{"compound": "Pd13In5", "space_group": "C2/m", "method": "r2SCAN", "DOS at the Fermi level [per eV per atom]": 0.26}
{"compound": "palladium boride (Pd16B3)", "space_group": "C2/c, #15", "method": "r2SCAN", "DOS at the Fermi level [per eV per atom]": 0.33}
{"compound": "La-Zn compound LaZn5", "space_group": "Cmmm, #65", "method": "r2SCAN", "DOS at the Fermi level [per eV per atom]": 0.38}
{"compound": "Eu-Ga compound EuGa4", "space_group": "I4/mmm, #139", "method": "r2SCAN", "DOS at the Fermi level [per eV per atom]": 0.27}